Simulation summary

[r²SCAN] Zr10Sn3Bi3 (space group P-62m, #189): mean Bader atomic volume of zirconium = 18.8 Å^3, mean Bader atomic volume of tin = 30.2 Å^3, mean Bader atomic volume of bismuth = 31.2 Å^3
[r2SCAN+SOC] Sn6TaOF15 (space group Cc, #9): valence-band spin-splitting energy = 2 meV, conduction-electron spin splitting = 31 meV, SOC-induced spin-splitting parameter α (conduction band) = 0.11 eV Å
[r2SCAN+rVV10] C14H16N4S2Si (space group P-1, #2): m_e* at 20° from the (010) plane normal = 3.6 mₑ, electron effective mass at 14° from the a axis = 4.3 mₑ, electron effective mass perpendicular to the ab plane = 49 mₑ
[r²SCAN] SmRhGe (space group Pnma): plasma energy ħω_p along a = 2.7 eV, ω_p (E ∥ b) = 3.4 eV, ω_p (E ∥ c) = 2.9 eV
[GGA-PBEsol] La3GaSi (space group P21/m, #11), (0 1 0) slab, slab thickness = 9.7 Å: surface energy = 1.0 J/m²
[r2SCAN+rVV10] RaGdCuTe3 (space group Cmcm, #63): n(Gd 5d) per atom summed over filled states = 2.0, n(Gd 4f) per atom summed over filled states = 7.1, barycentre of the filled part of the Gd 4f band referenced to the valence band edge E_v = -5.43 eV, n(Cu 3d) per atom summed over filled states = 9.8, barycentre of the filled part of the Cu 3d band referenced to the valence band edge E_v = -2.04 eV, n(Te 5s) per atom summed over filled states = 1.8
[r²SCAN] HfPtAu (space group I4mm, #107): density of states at the Fermi level = 0.31 per eV per atom
[HSE06+SOC] fresnoite (Ba2TiSi2O8), n-type carriers: S at carrier concentration 1e+18 cm⁻³ and T = 600 K = -738 μV/K, S at carrier concentration 1e+19 cm⁻³ and T = 600 K = -540 μV/K, S at carrier concentration 1e+20 cm⁻³ and T = 600 K = -341 μV/K, S at carrier concentration 1e+21 cm⁻³ and T = 600 K = -139 μV/K
[r2SCAN+U+rVV10] C20H28CoNa2O26 (space group P-1): second-order elastic constant C24 = -0.2 GPa, second-order elastic constant C25 = -0.6 GPa, second-order elastic constant C26 = -11.1 GPa, second-order elastic constant C34 = -1.2 GPa, second-order elastic constant C35 = -2.8 GPa, second-order elastic constant C36 = 2.7 GPa
[SevenNet-0 (machine-learned potential)] Mg5PdZn2 (space group Fmmm, #69), Ni-for-Pd substitution (Ni_Pd), sublattice concentration 1/4: substitution energy = 1.4 eV
[r²SCAN] HfCrP (space group Pnma): mean Bader atomic volume of hafnium = 13.8 Å^3, mean Bader atomic volume of chromium = 11.9 Å^3, mean Bader atomic volume of phosphorus = 18.8 Å^3
[HSE06+SOC] sulvanite-type Cu3TaTe4, n-type carriers: S at carrier concentration 1e+18 cm⁻³ and T = 600 K = -694 μV/K, S at carrier concentration 1e+19 cm⁻³ and T = 600 K = -496 μV/K, S at carrier concentration 1e+20 cm⁻³ and T = 600 K = -298 μV/K, S at carrier concentration 1e+21 cm⁻³ and T = 600 K = -110 μV/K
[r2SCAN+SOC] Ba3Sr3Sb2N2 (space group P63/mmc, #194), n-type carriers (remark: The undoped crystal's own electrons and holes change the coefficient by 10 μV/K or more up to 10¹⁸ per cm³ at 900 K, and the second set's often at heavier doping and lower temperature too. Those values hang on the gap, and on giving electrons and holes the same relaxation time. r2SCAN usually makes a gap too narrow. HSE06 gives these bands a gap of 1.25 eV): S at carrier concentration 1e+18 cm⁻³ and T = 600 K = -582 μV/K, S at carrier concentration 1e+19 cm⁻³ and T = 600 K = -386 μV/K, S at carrier concentration 1e+20 cm⁻³ and T = 600 K = -206 μV/K, S at carrier concentration 1e+21 cm⁻³ and T = 600 K = -72 μV/K
[optB88-vdW] InGa3Se4 (space group Pm-3m, #221) (remark: doubtful): excess enthalpy over a mechanical mixture of Fm-3m InSe and Fm-3m GaSe = 11.97 meV/atom
[r²SCAN] tetragonal zircon BiVO4, temperature: 300 K: cubic force at classical thermal amplitudes (% of harmonic) = 14, Γ_4ph as a percentage of Γ_total for heat-carrying phonons = 20, 100 × κ_C/(κ_P + κ_C) = 24
[r²SCAN] L12 Cu3Au, (1 1 0) slab, outermost layer 2 Cu, subsurface CuAu: vacuum work function = 4.4 eV